r²SCAN+rVV10 run on α-bismuth monoiodide (C2/m, No. 12) finished: volume of the conventional unit cell (32 atoms) = 1288 Å³
r²SCAN+rVV10 run on O4VZn2 (Imma, No. 74) finished: volume of the conventional unit cell (Z = 4) = 292.6 Å³
r²SCAN+rVV10 run on lutetium oxyhydroxide (Pmn21, No. 31) finished: volume of the conventional unit cell = 85.92 Å³, number of atoms in the cell = 8
PET-MAD-S 1.6 (machine-learned potential) run on AuBa (Pm-3m, No. 221) finished: volume of the conventional unit cell (Z = 1) = 62.99 Å³
PET-OMat-S (machine-learned potential) run on CsRb3Se12 (P1, No. 1) finished: volume of the conventional unit cell = 583.0 Å³, number of formula units Z = 1, volume per atom = 36.44 Å³
r²SCAN run on In2SnTe4 (I-4m2, No. 119) finished: volume of the conventional unit cell (Z = 2) = 451.9 Å³, volume per atom = 32.28 Å³
r²SCAN run on GeSc2S4 (Cccm) finished: volume of the conventional unit cell = 580.6 Å³, number of formula units Z = 4
r²SCAN run on CGe3Si2 (Imm2, No. 44) finished: volume of the conventional unit cell = 211.4 Å³, number of atoms in the cell = 12
GGA-PBEsol run on Mg3Zn2Se5 (R-3m) finished: volume of the conventional unit cell (hexagonal axes) = 584.5 Å³, number of atoms in the cell = 30
GGA-PBEsol run on LaSbY (P4/nmm, No. 129) finished: volume of the conventional unit cell = 180.3 Å³, number of formula units Z = 2
r²SCAN run on Bi3Li4Sn5 (R3m, No. 160) finished: volume of the conventional unit cell (hexagonal axes, Z = 3) = 985.3 Å³
DFT-LDA run on Au4BiCd2Sb2Sn3 (I-42m, No. 121) finished: volume of the conventional unit cell = 581.8 Å³, number of atoms in the cell = 24